Computed values

1. Hf6C2ON3 (C2/m): r²SCAN spectral extent of optical hyperbolicity 0.00 eV, mean ε2 over 800–2500 nm (interband only, no Drude term) 45
2. Eu$_{3}$Pd$_{2}$P$_{4}$ (C2/m, monoclinic): r²SCAN J$_{s}$ 1.29 T, degree of spin polarisation at the Fermi energy 83 %
3. HfZrTi$_{2}$Ni$_{4}$Si$_{4}$ (Cm, monoclinic), +0.8% uniaxial deformation along [100]: PET-OMAD-S (machine-learned potential) (remark: doubtful: it relaxed to a cell whose proportions differ from the given one's by over 8%) atomic volume 14.3 Å³ per atom
4. CaSn$_{3}$ (Pm-3m, cubic): isotropic Eliashberg theory in PBEsol isotropic Eliashberg T$_{c}$ 0.2 K
5. CaRuCuSi$_{2}$(1 0 0) surface (I-4m2, tetragonal), film thickness 8.0 Å: HSE03 computed energy band gap 0.00 eV
6. BiAlO$_{3}$ (Cmc2$_{1}$, orthorhombic): r²SCAN ΔH$_{f}$ -2.21 eV/atom
7. CaAlSiH (P3m1, trigonal): r²SCAN Al quadrupolar coupling constant C$_{Q}$ (absolute value) 7.18 MHz, highest zero-field quadrupole resonance frequency of the Al nuclei 2.15 MHz, Si-site V$_{zz}$ -0.54 ×10²¹ V/m², EFG asymmetry parameter η at the Si site 0.00, H-site V$_{zz}$ 0.45 ×10²¹ V/m², EFG asymmetry parameter η at the H site 0.00
8. HfMo$_{2}$Mn (P1, triclinic): r²SCAN ρ$_{calc}$ 10.26 g/cm³, energy relative to the most stable decomposition products 48 meV per atom, E$_{coh}$ 5.30 eV/atom, DOS(E$_{F}$) 0.55 per eV per atom
9. R-3m Bi4Se3(0001) on Pnma MoO3(100): r²SCAN+rVV10 with HSE06 band edges (remark: this method failed a lab check: a barrier's change between two metals on one substrate) Φ$_{Bn}$ 0.279 eV, Φ$_{Bp}$ 2.92 eV
10. Fdd2 Sr3P4(010) on P2/c GdTaO4(010): r²SCAN+rVV10 interfacial work of separation 0.88 J/m², shortest nearest-neighbour distance across the interface 2.47 angstrom, dipole potential step across the interface -0.36 eV
11. R-3c LaAlO3(0001) on P42/mnm TiO2(101): r²SCAN+rVV10 with HSE06 band edges E$_{v}$(LaAlO$_{3}$) - E$_{v}$(TiO$_{2}$) -0.629 eV, E$_{c}$(LaAlO$_{3}$) - E$_{c}$(TiO$_{2}$) 1.24 eV
12. Sr2CuIrO6 (I4/m): r²SCAN+U formation energy relative to the convex hull 0.0 meV per atom, ρ$_{calc}$ 7.11 g/cm³, formation energy with SOC -1.907 eV/atom
13. BaMg$_{2}$Se$_{3}$ (Immm, orthorhombic): r²SCAN+rVV10 Mg quadrupolar coupling constant C$_{Q}$ (absolute value) 2.50 MHz, highest zero-field quadrupole resonance frequency of the Mg nuclei 0.750 MHz
14. Ca2Mg (P4/mmm): r²SCAN bulk modulus B 23 GPa
15. Ni2C (Pnnm): r²SCAN (remark: without LO-TO splitting) highest optical phonon frequency at Γ 665 cm^-1
16. I-42d AgAlTe2(103) on R3m MoS2(0001): r²SCAN+rVV10 with HSE06 band edges E$_{v}$(AgAlTe$_{2}$) - E$_{v}$(MoS$_{2}$) 0.31 eV, E$_{c}$(AgAlTe$_{2}$) - E$_{c}$(MoS$_{2}$) 0.86 eV
17. CoRuNi$_{2}$Cu$_{8}$ (I4/mmm, tetragonal): MACE-MPA-0 (machine-learned potential) ΔH$_{f}$ 0.10 eV/atom
18. HgZn$_{2}$S$_{2}$Se (Imm2, orthorhombic): HSE computed energy band gap 1.55 eV
19. BaBr$_{3}$ (P2$_{1}$/m, monoclinic): HSE computed energy band gap 0.00 eV
20. LiSeAsS (Cm, monoclinic), +1% biaxial strain parallel to (100), zero out-of-plane strain: SCAN directional harmonic mean hole mass ⟨1/m$_{h}$*⟩⁻¹ 0.334 mₑ, strain energy per atom 0.869 meV per atom, ⟨σ$_{∥}$⟩ (tension positive) 0.920 GPa
21. AgSbO$_{3}$/KNbO$_{3}$, pseudomorphic on SrTiO$_{3}$(001): a dielectric-dependent hybrid + SOC E$_{v}$(AgSbO$_{3}$) - E$_{v}$(KNbO$_{3}$) 0.630 eV, computed bandgap of AgSbO$_{3}$ 0.999 eV, computed bandgap of KNbO$_{3}$ 2.983 eV
22. VRhSb (F-43m, cubic): r²SCAN + SOC orbital contribution to the V magnetic moment with spins oriented along the c axis -0.033 μB, local orbital moment on V for spin quantisation along the a axis -0.027 μB
23. Rb$_{2}$GeF$_{4}$Br$_{2}$ (I4/mmm, tetragonal): GGA-PBEsol frequency of the lowest Γ-point optical mode (negative values denote imaginary frequencies) 29.26 cm^-1, average high-frequency dielectric constant 2.374, directionally averaged long-wavelength refractive index 1.541, double refraction (n$_{e}$ − n$_{o}$) 0.106
24. Ba3MgTa2O9 (P-3m1): revTPSS lattice parameter along the a axis 5.780 angstrom, lattice constant c 7.102 angstrom; vs measured: a = 5.774, c = 7.094 Å (1:2 ordered hexagonal perovskite)
25. AmSn(PO$_{4}$)$_{2}$ (C2/m, monoclinic): r²SCAN J$_{s}$ 0.50 T
26. CdMg$_{4}$S$_{3}$Te$_{2}$ (Imm2, orthorhombic): HSE computed smallest valence-to-conduction band gap at the same k-point 2.395 eV
27. amorphous Si63N27C10 at 2.537 g/cm³: r²SCAN+rVV10 (remark: a learned potential made the glass) pressure -2.9 GPa
28. I4/mcm KN3(100) on Pnma SnS(100): r²SCAN+rVV10 with HSE06 band edges E$_{v}$(KN$_{3}$) - E$_{v}$(SnS) -1.73 eV, E$_{c}$(KN$_{3}$) - E$_{c}$(SnS) 2.56 eV
29. HfZrO$_{4}$ (Pc, monoclinic), $\mathrm{Ti_{Hf}}$–$\mathrm{Mg_{Hf}}$ complex, atomically ordered alloy: HSE (remark: the host may rearrange around Mg_Hf–Ti_Hf(+2); the host may rearrange around Mg_Hf(+1); a lower state of Mg_Hf(+1) may be missing) E$_{b}$ ($\mathrm{Mg_{Hf}}$[+] + $\mathrm{Ti_{Hf}}$[+] ⇌ ($\mathrm{Mg_{Hf}}$–$\mathrm{Ti_{Hf}}$)[2+], positive = bound) 0.30 eV
30. Ti$_{2}$SnO$_{6}$ (Pbcn, orthorhombic): r²SCAN+U+rVV10 total magnetic moment per atom 0.00 Bohr magnetons per atom
31. BaAg$_{4}$Sb$_{2}$ (R-3m, rhombohedral): GGA-PBEsol ΔH$_{f}$ -0.34 eV/atom
32. InGa3AlN5 (R3m): HSE computed energy band gap 1.97 eV